First-principles data

* Zn<sub>4</sub>B<sub>6</sub>O<sub>12</sub>S (I-43m, cubic): r2SCAN meta-GGA highest phonon frequency 1160 cm-1, highest longitudinal phonon frequency at gamma 1150 cm-1, mean phonon frequency 574 cm-1, Debye temperature of the mean phonon frequency 1101 K, widest phonon gap 0 cm-1, zero point energy 106.7 meV/atom
* chalcopyrite AgFeSe2 (I-42d): r2SCAN-L lattice constant a 5.941 Å, lattice constant c 11.027 Å